Simulation summary

formula & symmetry & method & result \\
\hline
CuZnHf$_{4}$ & P4/mmm & HSE & conventional cell volume 116.8 Å³; number of atoms in the cell 6 \\
BaMo6S8 & R-3 & MACE-MPA-0 (machine-learned potential) & unit cell volume (hexagonal axes, 45 atoms) 899.7 Å³; volume per atom 19.99 Å³ \\
Mn$_{2}$LaSiC & Cmcm & r²SCAN & unit-cell volume (20 atoms) 320.0 Å³; volume per atom 16.00 Å³ \\
IrNiVNb & Pmmm & r²SCAN & volume of the unit cell (4 atoms) 55.56 Å³ \\
PrMgAl & P-62m & GGA-PBE & unit cell volume 233.1 Å³; number of atoms in the cell 9; volume per atom 25.90 Å³ \\
Cu$_{3}$BrCl$_{2}$ & Imm2 & r2SCAN+rVV10 & cell volume 238.8 Å³; number of formula units Z 2 \\
SnSi$_{2}$GeO$_{8}$ & P1 & GGA-PBEsol & volume of the conventional unit cell 185.4 Å³; number of formula units Z 1 \\
K2PbUCl8 & P2/m & r2SCAN+U & cell volume V 414.5 Å³; number of formula units Z 1; volume per atom 34.54 Å³ \\
SiC & P-6m2 & non-SCC DFTB (tight binding) & cell volume 44.12 Å³; number of atoms in the cell 4; volume per atom 11.03 Å³ \\
ordered Sn$_{0.25}$Ge$_{0.375}$Si$_{0.375}$ & Cm & HSE & unit cell volume (16 atoms) 391.4 Å³ \\
Hg$_{2}$Cu$_{2}$MgSr & P-3m1 & r2SCAN+SOC & cell volume 128.6 Å³; number of atoms in the cell 6; volume per atom 21.43 Å³ \\
Au2AgAl & P4/mmm & optB86b-vdW & volume of the unit cell 66.74 Å³; number of atoms in the cell 4 \\
K16Na2Ni9O18 & I4/mmm & r2SCAN+U & unit-cell volume 1713 Å³; number of formula units Z 2 \\
Pd$_{4}$Pt$_{2}$NbZr & P4/mmm & GGA-PBEsol & unit cell volume (8 atoms) 123.6 Å³ \\
AuRh$_{8}$ & I4/mmm & GGA-PBEsol & conventional cell volume (Z = 2) 252.7 Å³ \\
LaHfN2 & R-3m & r²SCAN & volume of the unit cell (hexagonal axes) 347.0 Å³; number of formula units Z 6; volume per atom 14.46 Å³ \\